DFT (r2SCAN) gives AuGeSiP3 (space group Cm, no. 8) an occupation n_5d per Au atom of 9.5, a DOS-weighted average of E − EF over occupied Au 5d states of -5.34 eV, an occupation n_4s per Ge atom of 1.3, a DOS-weighted average of E − EF over occupied Ge 4s states of -10.84 eV, an occupation n_4p per Ge atom of 2.4 and an occupation n_3p per Si atom of 2.4.
r2SCAN+U gives Mn2ZrNbO8 (space group Cmmm, no. 65) a shear modulus μ of 96.1 GPa, a Young's modulus of 248 GPa, a Poisson's ratio (μ) of 0.29, a ρ of 5.26 g/cc, a hydrostatic bulk modulus of 191 GPa and an AU of 1.8.
DFT (r2SCAN) predicts that AgF3 (space group Im-3) has a volume of 16 Å3/atom.
DFT (r2SCAN) gives Ti5Ge (space group Cmmm) a lattice parameter a of 3.941 Å, a unit cell dimension b of 13.02 Å, a lattice parameter c of 3.845 Å, a ρ of 5.252 g/cc, a mean nearest-neighbour distance of 2.754 Å and a minimum interatomic distance of 2.753 Å.
DFT (r2SCAN) predicts that Ba6MgCu2 (space group Immm, no. 71) has a Ba-5d N(EF) per eV per Ba atom of 0.78 and a Cu-3d N(EF) per eV per Cu atom of 0.035.
DFT (r2SCAN) gives the (100) face of Y3Ge2 (space group P4/mbm, no. 127) (11.3 Å film) a mean nearest-neighbour distance of 2.822 Å, a film thickness (nucleus to nucleus) of 9.925 Å and a minimum interatomic distance of 2.545 Å.
DFT (r2SCAN) predicts that CoNiCu (space group P3m1, no. 156) has a lattice parameter a of 2.477 Å, a lattice parameter c of 6.175 Å, a ρ of 9.169 g/cc and a mean nearest-neighbour distance of 2.460 Å.
DFT (r2SCAN) gives 3C-SrIrO3 a phonon band center of 296 cm^-1, a ΘD from the first moment of the phonon DOS of 567 K, a largest phonon band gap of 75 cm^-1, a vibrational zero-point energy of 55.0 meV per atom and a heat capacity per unit mass at constant volume and 298 K of 0.312 J/g·K.